{"compound": "ZrSe2Br2", "space_group": "P-1, #2", "system": "ultrathin sheet, 1L", "method": "PET-MAD-S 1.6+D3(BJ) (machine-learned potential)", "cleavage energy Ecl [J m⁻²]": 0.28}
{"compound": "ZrWMoS6", "space_group": "Cm", "system": "sheet, 2 layers", "method": "rVV10", "cleavage energy Ecl [J m⁻²]": 0.47}
{"compound": "Y2GeCl2", "space_group": "P-3m1, #164", "system": "ultrathin sheet, 2 monolayers", "method": "r2SCAN+D3(BJ)", "cleavage energy Ecl [J m⁻²]": 0.23}
{"compound": "PtOF2", "space_group": "Pca21, #29", "system": "ultrathin sheet, 2 monolayers", "method": "SevenNet-l3i5+D3(BJ) (machine-learned potential)", "cleavage energy Ecl [J m⁻²]": 0.15}